Computed values

| compound | space group | functional | remark | result |
|---|---|---|---|---|
| PrYO3 | Pnma | HSE06 | 4f levels left out | calculated least direct gap 6.27 eV |
| Li8TiO6 | P63cm | HSE06 | - | calculated least direct gap 6.01 eV; calculated band gap with spin-orbit coupling 5.95 eV |
| AuCl3 | P21/c | HSE06 | - | calculated least direct gap 2.52 eV; calculated band gap with spin-orbit coupling 2.40 eV; calculated least direct gap with spin-orbit coupling 2.52 eV |
| FeTeS | Pmn21 | HSE06 | - | calculated least direct gap 1.45 eV; calculated band gap with spin-orbit coupling 1.27 eV; calculated least direct gap with spin-orbit coupling 1.38 eV |
| Cs2SrCdSb2 | Pmc21 | r2SCAN+rVV10 | - | calculated least direct gap 0.73 eV; calculated band gap with spin-orbit coupling 0.59 eV |
| Rb2Bi2O5 | P1 | r²SCAN | - | calculated least direct gap 2.58 eV; calculated band gap with spin-orbit coupling 2.34 eV |
| dolomite CaMg(CO3)2 | - | r²SCAN | - | calculated least direct gap 6.22 eV |
| RaGeAs2 | C2/c | HSE06+D3 | - | calculated least direct gap 1.28 eV; calculated band gap with spin-orbit coupling 1.16 eV; density 6.63 g/cm³; energy above competing phases 15 meV/atom |